r2SCAN run on InAg3Sb (Pmmn) finished: unit cell volume (Z = 2) = 209.6 Å³, volume per atom = 20.96 Å³